First-principles data

compound  symmetry  case  functional  result
Co₂HfSi₂ (cobalt hafnium silicide)  I4/mmm  -  MACE-MPA-0 (machine-learned potential)  lowest optical phonon at the zone centre (negative if imaginary) 102.7 cm⁻¹
MgAg₂ intermetallic  I4/mmm  -  DFT (r2SCAN)  interband ε2 (0.5 eV) 15; interband ε2 (0.75 eV) 41; interband ε2 (1 eV) 16; interband ε2 (1.25 eV) 8.1; interband ε2 (1.5 eV) 6.1; interband ε2 (2 eV) 2.9
Ba₂GaO₃Br  P4/nmm  at 6 GPa  hybrid DFT (HSE06)  change in volume -11.13 %
Na₂MgGeTe₄  I-4  -  hybrid DFT (HSE06)  calculated band gap 1.63 eV
Na₂Sr₅Cl₁₂ (sodium strontium chloride)  C2/m  -  r2SCAN+rVV10  electron density of states mass 0.46 m_e; effective density of conduction states at 300 K 7.9e+18 per cm³; distance to the next conduction band 0.41 eV; hole mass 2.4 m_e; hole density of states mass 5.4 m_e; effective density of valence states at 300 K 3.1e+20 per cm³
NbVO₅ (niobium vanadium oxide)  Pnma  Bi_Nb, 1 in 4  hybrid DFT (HSE06)  calculated widest gap near the Fermi level 2.969 eV; calculated gap between filled and empty levels 2.969 eV
Th₂O(PO₄)₂  Cmce  Cl_O, site 4a at 0 0 0  r2SCAN with HSE06 band edges  zero phonon line (hole capture at charge 0) 5.25 eV; relaxation energy (hole capture at charge 0) 1.26 eV; emission peak if radiative (hole capture at charge 0) 3.99 eV; emission width at 300 K (hole capture at charge 0) 0.70 eV
Sn₃O₄ (tin oxide)  P2₁/c  holes in the valence band  HSE06 with spin–orbit coupling  Seebeck coefficient at 900 K (doping 1e+18 per cm³) 764 μV/K; Seebeck coefficient at 900 K (doping 1e+19 per cm³) 566 μV/K; Seebeck coefficient at 900 K (doping 1e+20 per cm³) 368 μV/K; Seebeck coefficient at 900 K (doping 1e+21 per cm³) 170 μV/K
SrCo2In9  P6/mmm  -  DFT (r2SCAN)  shear modulus 33.0 GPa; Young's modulus 84.4 GPa; Poisson ratio 0.28; density 7.41 g/cm³; hydrostatic bulk modulus 63.6 GPa; universal anisotropy index 0.09
F-43m ZnS(110) on Pnma Sr2Si(100)  -  -  r2SCAN+rVV10 with HSE06 band edges  valence offset (film less substrate) -2.00 eV; conduction offset (film less substrate) 0.61 eV
CuTiTaS4  Imma  -  DFT (r2SCAN)  electrons per atom (filled shells, Cu 3d) 9.7; band centre from the Fermi level (filled shells, Cu 3d) -2.90 eV; electrons per atom (filled shells, Ti 3d) 2.7; band centre from the Fermi level (filled shells, Ti 3d) -3.01 eV; electrons per atom (filled shells, Ta 5d) 3.7; electrons per atom (filled shells, S 3p) 4.7
Ba₇W₁₆AsO₄₈  P1  -  r2SCAN+U  volume 15.5 Å³/atom
Pd₅In intermetallic  P4/mmm  -  PET-OMAD-S (machine-learned potential)  lowest optical phonon at the zone centre (negative if imaginary) 90.78 cm⁻¹
delafossite AgAlO₂  R-3m  -  DFT (r2SCAN)  bulk over shear modulus 2.77; longitudinal sound speed 6.41 km/s; transverse sound speed 3.16 km/s; mean sound speed 3.55 km/s; Debye temperature 475 K; minimum lattice thermal conductivity 1.4 W/(m K)
Ag6ZnGa8  R-3  -  DFT (r2SCAN)  width of hyperbolic range 0.00 eV; mean interband ε2 from 800 to 2500 nm 74
Sr3ScNb2O9  P-3m1  -  DFT (r2SCAN)  states at the Fermi level per eV per atom of its element (Sr 4d) 0.053; states at the Fermi level per eV per atom of its element (Sc 3d) 0.33; states at the Fermi level per eV per atom of its element (Nb 4d) 1.22; states at the Fermi level per eV per atom of its element (O 2p) 0.041